Simulation summary

* amorphous HfO2 with a crystalline Ir3Cu overlayer: r²SCAN (remark: a learned potential made the glass) Φm of the separated electrode 5.354 eV, unrelaxed work of separation 1.300 J/m²
* Hf3Ta on amorphous HfO2: r²SCAN (remark: a learned potential made the glass) Φm of the separated electrode 3.526 eV, unrelaxed work of separation 4.123 J/m²
* Ru on amorphous HfSiO4: r²SCAN (remark: a learned potential made the glass) Φm of the separated electrode 4.51 eV, unrelaxed work of separation 1.02 J/m²
* amorphous Al2O3 with a Sr3Nb overlayer: r²SCAN (remark: a learned potential made the glass) Φm of the separated electrode 2.58 eV
* largely disordered Al3Ru on amorphous Al2O3 with 2 O/nm² between them: r²SCAN (remark: a learned potential made the glass) Φm of the separated electrode 4.340 eV, unrelaxed work of separation 3.263 J/m²
* Mo3Zn on amorphous HfO2: r²SCAN (remark: a learned potential made the glass) Φm of the separated electrode 4.046 eV, unrelaxed work of separation 1.768 J/m²
* Mo3Y on amorphous Al2O3: r²SCAN (remark: a learned potential made the glass) Φm of the separated electrode 2.93 eV, unrelaxed work of separation 3.15 J/m²
* amorphous Al2O3 with a Re3Hf overlayer: r²SCAN (remark: a learned potential made the glass) Φm of the separated electrode 3.64 eV, unrelaxed work of separation 3.04 J/m²
* largely disordered PdZr on amorphous ZrO2 with 2 O/nm² between them: r²SCAN (remark: a learned potential made the glass) Φm of the separated electrode 3.624 eV, unrelaxed work of separation 3.740 J/m²